DFT results

Within DFT-r2SCAN, orthorhombic Mg2Pd3Zn [Cmmm] is found to have an unscreened intraband plasma energy of 6.69 eV, a lowest of the three principal unscreened plasma energies of 5.80 eV, a plasmonic quality factor −ε1/ε2 at 633 nm of 0.86, a fraction of incident sunlight absorbed by an opaque specimen of 30 %, a VLT (10 nm film) of 39 % and an energy width ΔE of the hyperbolic window of 0.00 eV.
trigonal ZnMnS2 [P3m1] was studied in DFT-r2SCAN, where its bulk elastic modulus equals 68 GPa.
Within rev-vdW-DF2, monoclinic Hf2Zr2TiSe10 [Cm] (remark: doubtful: it includes the strain energy of another functional's geometry) is found to have a formation enthalpy of -1.33 eV/atom.
Within r²SCAN+rVV10, rhombohedral EuHgBr2 [R-3m] is found to have an energy above hull (E_hull) of 154 meV per atom, an E_coh per atom of 3.12 eV/atom, a ρ_calc of 5.71 g/cc and a DFT+SOC formation energy of -1.564 eV/atom.
orthorhombic EuZrS3 [Pnma] was studied in r²SCAN+U, where its ⟨μ_spin(Eu)⟩ including induced moments equals 6.98 μ_B.
Within EAM (force field), tetragonal WCu4Al3 [P4/mmm] (remark: doubtful: it relaxed to a cell whose proportions differ from the given one's by over 8%) is found to have a V/N of 14.3 A^3/atom.
Within r²SCAN+rVV10, monoclinic C6H19N4O7P [P2_1] is found to have a mean Bader charge on carbon atoms of 0.72 e, a mean Bader charge on hydrogen atoms of 0.36 e, a mean Bader charge on phosphorus atoms of 3.87 e, a mean Bader charge on oxygen atoms of -1.41 e and a mean Bader charge on nitrogen atoms of -1.29 e.
tetragonal Sr2NbO4 [I4/mmm] (wavelength: 633, thickness: 10) was studied in DFT-PBEsol, where its reflectance difference between polarizations at 633 nm equals 6 points.
Within r²SCAN+rVV10, Pnma SrCaSn(101) on Pmn21 Cu2MgSiS4(110) is found to have a work of separation of 0.87 J/m², a d_min (film–substrate) of 2.56 Å and an interfacial dipole energy of -0.58 eV.
Within r²SCAN+rVV10, tetragonal MnPt(110)/TiO2(112) (I4_1/amd) is found to have a d_min (film–substrate) of 1.87 Å and an interfacial dipole energy of -0.984 eV.
Within r²SCAN+rVV10, hexagonal NaBeAs [P6_3/mmc] is found to have a bulk elastic modulus of 49 GPa.
Within DFT-r2SCAN, trigonal Cu2Al3 [P-3m1] is found to have an upper limit of the phonon spectrum of 369 1/cm, a mean vibrational frequency of 220 1/cm, a first-moment Debye temperature of 423 K, a width of the largest phonon bandgap of 9 1/cm, a ZPE of 41.0 meV per atom and an isochoric specific heat capacity (298 K) of 0.540 J g⁻¹ K⁻¹.
Within r²SCAN+rVV10, orthorhombic K2CuVS4 [Fddd] is found to have an electric field gradient Vzz at S of 3.45 ×10²¹ V/m², an electric field gradient asymmetry η at the sulfur nucleus of 0.98, a magnitude of the S quadrupole coupling constant of 5.79 MHz and a position of the highest-frequency peak in the sulfur NQR spectrum of 3.32 MHz.
cubic Li3NbS4 [I-43m] was studied in DFT-r2SCAN, where its formation enthalpy equals -1.35 eV/atom.
Pd13Se2 [P-1] was studied in DFT-r2SCAN, where its electric field gradient Vzz at Se equals -2.88 ×10²¹ V/m² and its electric field gradient asymmetry η at the selenium nucleus equals 0.76.
Within r²SCAN+U, triclinic Cs2CuFe3F12 [P-1] is found to have a Cu local moment of -0.77 μ_B.